First-principles data

Compound & Space group & Case & Method & Transition level above valence band (+2/+1) [eV] & Transition level below conduction band (+2/+1) [eV] & Transition level above valence band (+1/0) [eV] & Transition level below conduction band (+1/0) [eV] \\
\hline
ZrO2 & P42/nmc & Ir on Zr's site & HSE06 & 1.64 & 4.08 & 1.94 & 3.78 \\